Calculated properties

* BaIn2C2 in P-3m1, #164: the Wannier-Mott model (on r2SCAN's masses and permittivity) (remark: by the Wannier-Mott model) theoretical E_b of the optical-gap exciton 0.00 eV